DFT results

| Formula | Symmetry | Case | expt. | Method | Remark | Result |
|---|---|---|---|---|---|---|
| Na<sub>3</sub>WO<sub>4</sub> | I-42m | - | - | DFT (PBEsol) | - | mass density 4.252 g/cm³; nearest-neighbor distance averaged over all atoms 2.026 Å; length of lattice vector a 5.497 Å; c-axis lattice parameter 8.187 Å; W-site bond length averaged over the 4 nearest neighbours 1.836 Å |
| Ba2Au3Ga4Ge | P-4m2 | - | - | r2SCAN meta-GGA | - | mass density 8.89 g/cm³ |
| 2H-CuAlO<sub>2</sub> | - | - | CuAlO2 (rhombohedral, R-3m): density 5.104 g/cm³ (X-ray) | r2SCAN meta-GGA | - | mass density 5.14 g/cm³; energy relative to the most stable decomposition products -27 meV per atom; atomization energy per atom 5.58 eV per atom |
| Nd5CoTe2 | I4/mcm | - | - | r2SCAN meta-GGA | - | mass density 7.28 g/cm³; energy relative to the most stable decomposition products 89 meV per atom; total density of states (TDOS) at E<sub>F</sub> 0.79 per eV per atom |
| AuInHfO<sub>5</sub> | C2/c | - | - | r2SCAN meta-GGA | - | mass density 8.42 g/cm³; energy relative to the most stable decomposition products 53 meV per atom; atomization energy per atom 5.31 eV per atom |
| La<sub>2</sub>WO<sub>5</sub> | P4<sub>2</sub>/m | - | - | r2SCAN meta-GGA | - | mass density 7.36 g/cm³; energy relative to the most stable decomposition products 124 meV per atom; atomization energy per atom 6.86 eV per atom |
| Ba<sub>8</sub>Au<sub>2</sub>P | C2/m | - | - | r2SCAN meta-GGA | - | mass density 4.57 g/cm³ |
| amorphous germanium-selenium-sulfur (16 at.% Ge, 54 at.% Se and 30 at.% S) | - | - | - | r2SCAN+rVV10 | a learned potential made the glass | ρ 3.53 g/cm³ |
| Ti<sub>4</sub>NO | P2/m | - | - | DFT (PBEsol) | - | mass density 5.115 g/cm³; nearest-neighbor distance averaged over all atoms 2.074 Å; length of lattice vector a 4.718 Å; lattice constant b 2.965 Å; c-axis lattice parameter 5.139 Å; β (conventional cell) 90.09 ° |
| lutetium zirconium indium oxide Lu₂ZrInO | P4/mmm, no. 123 | - | - | r2SCAN meta-GGA | - | mass density 9.810 g/cm³; nearest-neighbor distance averaged over all atoms 2.477 Å; length of lattice vector a 4.552 Å; c-axis lattice parameter 4.671 Å; Lu-site bond length averaged over the 2 nearest neighbours 2.276 Å |
| ScGaTe3 | Cmc21 | - | - | r2SCAN+rVV10 | - | mass density 5.31 g/cm³; energy relative to the most stable decomposition products 19 meV per atom; atomization energy per atom 3.85 eV per atom |
| La<sub>2</sub>AgCuO<sub>2</sub>S<sub>2</sub> | P-4m2 | - | - | r2SCAN meta-GGA | - | mass density 6.32 g/cm³ |
| MgO | P6<sub>3</sub>/mmc | - | MgO (Fm-3m): cohesive energy 1000 kJ/mol; MgO (periclase, Fm-3m): density 3.58 g/cm³ (298 K) | r2SCAN+rVV10 | - | mass density 3.61 g/cm³; atomization energy per atom 5.32 eV per atom |
| a-Zn<sub>14.6</sub>Sn<sub>11.2</sub>Zr<sub>10.8</sub>Ga<sub>1.9</sub>O<sub>61.5</sub> | - | - | - | r2SCAN+rVV10 | a learned potential made the glass | ρ 5.934 g/cm³; Young modulus 128.522 GPa; ⟨CN_cation⟩ 5.487; bond length (mean) 2.065 Å; formation energy E<sub>f</sub> -2.317 eV per atom |
| ordered In<sub>0.5</sub>Al<sub>0.5</sub>Sb | Pmm2 | - | - | r2SCAN meta-GGA | - | mass density 4.962 g/cm³; nearest-neighbor distance averaged over all atoms 2.735 Å; length of lattice vector a 4.501 Å; lattice constant b 4.501 Å; c-axis lattice parameter 19.10 Å; Sb-site bond length averaged over the 4 nearest neighbours 2.757 Å |
| Sr<sub>2</sub>AgCoN<sub>2</sub> | Pmmm | - | - | r2SCAN meta-GGA | - | mass density 5.60 g/cm³; energy relative to the most stable decomposition products 102 meV per atom; atomization energy per atom 3.93 eV per atom |
| a-Nb<sub>2</sub>O<sub>5</sub> | - | - | - | r2SCAN+rVV10 | a learned potential made the glass | mass density 4.32 g/cm³ |
| Cu<sub>5</sub>Sn<sub>4</sub> | I4/mmm | - | - | r2SCAN meta-GGA | - | mass density 8.238 g/cm³; nearest-neighbor distance averaged over all atoms 2.612 Å; length of lattice vector a 8.913 Å; c-axis lattice parameter 4.022 Å; Sn-site bond length averaged over the 12 nearest neighbours 3.056 Å |
| CsTi<sub>9</sub>Sn<sub>3</sub>Bi<sub>4</sub> | P-6m2 | - | - | r2SCAN+rVV10 | - | mass density 7.00 g/cm³; energy relative to the most stable decomposition products 62 meV per atom; atomization energy per atom 4.20 eV per atom; total density of states (TDOS) at E<sub>F</sub> 0.56 per eV per atom |
| NaBe<sub>2</sub>AlO<sub>4</sub> | R-3m | - | - | r2SCAN meta-GGA | - | mass density 3.36 g/cm³; energy relative to the most stable decomposition products 66 meV per atom; atomization energy per atom 5.78 eV per atom |
| Tl4WO5 | I4 | - | - | r2SCAN+rVV10 | - | mass density 10.17 g/cm³; energy relative to the most stable decomposition products -6 meV per atom; atomization energy per atom 4.67 eV per atom |
| Sc<sub>2</sub>FeIr<sub>5</sub>B<sub>2</sub> | P4/mbm | - | - | r2SCAN meta-GGA | - | mass density 14.11 g/cm³; energy relative to the most stable decomposition products -40 meV per atom; atomization energy per atom 6.89 eV per atom; total density of states (TDOS) at E<sub>F</sub> 0.24 per eV per atom |
| a-In<sub>22.5</sub>Si<sub>7.7</sub>Ga<sub>4.1</sub>W<sub>2.6</sub>O<sub>63.1</sub> | - | - | - | r2SCAN+rVV10 | a learned potential made the glass | ρ 5.95 g/cm³ |
| CsGaTe<sub>2</sub> | I-42d | - | - | r2SCAN meta-GGA | - | mass density 4.74 g/cm³; energy relative to the most stable decomposition products 61 meV per atom; atomization energy per atom 2.86 eV per atom |
| amorphous Si68Y18P14 oxide | - | - | - | r2SCAN+rVV10 | a learned potential made the glass | ρ 2.832 g/cm³; Young modulus 72.905 GPa; ⟨CN_cation⟩ 4.396; bond length (mean) 1.783 Å; formation energy E<sub>f</sub> -3.027 eV per atom |
| amorphous cobalt-iron-niobium-tantalum alloy (60 at.% Co, 21 at.% Fe, 12 at.% Nb and 7 at.% Ta) | - | - | - | r2SCAN meta-GGA | a learned potential made the glass | ρ 9.466 g/cm³; mean coordination 12.6; bond length (mean) 2.606 Å; formation energy E<sub>f</sub> 0.0684 eV per atom |
| Sc<sub>2</sub>B<sub>3</sub>C | Cmcm | - | - | r2SCAN meta-GGA | - | mass density 3.59 g/cm³; energy relative to the most stable decomposition products 83 meV per atom; atomization energy per atom 6.45 eV per atom; total density of states (TDOS) at E<sub>F</sub> 0.20 per eV per atom |
| Zn<sub>2</sub>SnSiAs<sub>4</sub> | I-4 | - | - | HSE06 hybrid DFT | - | mass density 5.090 g/cm³; nearest-neighbor distance averaged over all atoms 2.429 Å; length of lattice vector a 5.755 Å; c-axis lattice parameter 11.37 Å; average nearest-neighbor distance around Zn (CN = 4) 2.481 Å |
| LiBiSe<sub>2</sub> | Fd-3m | - | - | r2SCAN meta-GGA | - | mass density 6.37 g/cm³; energy relative to the most stable decomposition products -14 meV per atom; atomization energy per atom 3.05 eV per atom |
| Li<sub>2</sub>PbGeS<sub>3</sub>Se | Cmm2 | ordered, space group Cm, 44% unlike pairs | - | HSE06 hybrid DFT | - | mass density 4.424 g/cm³; nearest-neighbor distance averaged over all atoms 2.396 Å; length of lattice vector a 9.198 Å; lattice constant b 9.251 Å; c-axis lattice parameter 8.272 Å |
| ordered Mg<sub>0.2</sub>Cd<sub>0.8</sub>Te | I-4 | - | - | DFT (PBEsol) | - | mass density 5.431 g/cm³; nearest-neighbor distance averaged over all atoms 2.798 Å; length of lattice vector a 10.24 Å; c-axis lattice parameter 6.479 Å; average nearest-neighbor distance around Cd (CN = 4) 2.810 Å |
| 1T-GeS<sub>2</sub> | - | spin-paired calculation | GeS2 (orthorhombic, Fdd2): density 2.94 g/cm³ (287 K); GeS2 (phase not stated): cohesive energy 3.63 eV per atom (heats of formation) | r2SCAN+rVV10 | - | mass density 3.82 g/cm³; atomization energy per atom 3.69 eV per atom |